First-principles data

Crystal & Space group & Method & Calculated excess of the least direct gap over the band gap by DD-RSH-CAM [eV] \\
\hline
ZnGe2(NH3)2(CH3)2SeS3 & P1, no. 1 & DD-RSH-CAM with spin-orbit coupling & 0.00 \\